Calculated properties

Ba2 Bi1 Fe1 O6 (Fm-3m) / r2SCAN+U (remark: without LO-TO splitting) / highest zone-center phonon frequency: 619 cm-1
Be1 Hg1 Mg1 S3 (Imm2) / PBEsol (remark: without LO-TO splitting) / highest zone-center phonon frequency: 526 cm-1
PtO<sub>2</sub> (platinum dioxide) (R-3m) / r2SCAN+D3(BJ) (remark: without LO-TO splitting) / highest zone-center phonon frequency: 583 cm-1; vs observed: PtO2 (α, P-3m1): highest zone-centre phonon = 560 cm⁻¹ (Eg, highest of Raman-active modes only, Raman scattering)
C3 Ge3 Hf1 Si5 (P3m1) / PET-MAD-S 1.6 (machine-learned potential) (remark: without LO-TO splitting) / highest zone-center phonon frequency: 825 cm-1
Ag4 Cd2 Ga1 In1 (Cmmm) / PBEsol (remark: without LO-TO splitting) / highest zone-center phonon frequency: 164 cm-1
N1 Pd2 Zr4 (Fd-3m) / r2SCAN (remark: without LO-TO splitting) / highest zone-center phonon frequency: 466 cm-1
Al1 S1 Sb1 Zn1 (R3m) / PET-OMat-S (machine-learned potential) (remark: without LO-TO splitting) / highest zone-center phonon frequency: 402 cm-1
Ta4 W3 (P6/mmm) / SevenNet-l3i5 (machine-learned potential) (remark: without LO-TO splitting) / highest zone-center phonon frequency: 224 cm-1
Ag1 La1 Sn1 Te3 (P2<sub>1</sub>/m) / r2SCAN+rVV10 (remark: without LO-TO splitting) / highest zone-center phonon frequency: 134 cm-1
white tin (tin), under uniaxial strain of +0.5% in the [100] direction / optB88-vdW (remark: without LO-TO splitting) / highest zone-center phonon frequency: 104 cm-1; vs observed: unstrained Sn (β-Sn, I41/amd): highest zone-centre phonon = 132.5 cm⁻¹ (Γ5 mode, neutron scattering)
B4 Nb3 Ti1 (Pmm2) / PBEsol (remark: without LO-TO splitting) / highest zone-center phonon frequency: 673 cm-1
CuGa3As2Te2 (P-4m2) / HSE06 (remark: without LO-TO splitting) / highest zone-center phonon frequency: 262 cm-1
InGa3Te3S (P3m1), at 0.5 GPa / rVV10 (remark: without LO-TO splitting) / highest zone-center phonon frequency: 272 cm-1
Cl1 O4 Sb2 Sc1 (P4/mmm) / PET-OMat-S+D3(BJ) (machine-learned potential) (remark: without LO-TO splitting) / highest zone-center phonon frequency: 569 cm-1
Fe1 Li1 Nb1 Sn1 (F-43m) / PBEsol (remark: without LO-TO splitting) / highest zone-center phonon frequency: 469 cm-1
GeC (P63/mmc), -2.4% uniaxial strain along [0001] / LDA (remark: without LO-TO splitting) / highest zone-center phonon frequency: 893 cm-1